DFT results

Task: estimate the PBEsol + SOC result for Ti2MnPt intermetallic (P4/mmm, no. 123).
Answer: superconducting temperature at other mu star (0.10) 2.0 K and superconducting temperature at other mu star (0.16) 0.66 K

Task: estimate the r2SCAN meta-GGA result for Pd2PtAg intermetallic (Cmmm, no. 65).
Answer: superconducting temperature at other mu star (0.10) 0.00 K and superconducting temperature at other mu star (0.16) 0.00 K

Q: What does r2SCAN meta-GGA give for LaRuGe (lanthanum ruthenium germanide) (P4/nmm, no. 129)?
A: The superconducting temperature at other mu star (0.10) is 2.5 K and the superconducting temperature at other mu star (0.16) is 1.0 K.

Q: What does PBEsol + SOC give for Hf2Ga (I4/mcm)?
A: The superconducting temperature at other mu star (0.10) is 1.6 K and the superconducting temperature at other mu star (0.16) is 0.48 K.

Task: estimate the r2SCAN meta-GGA result for Sc4As3S (Cmmm, no. 65).
Answer: superconducting temperature at other mu star (0.10) 0.00 K and superconducting temperature at other mu star (0.16) 0.00 K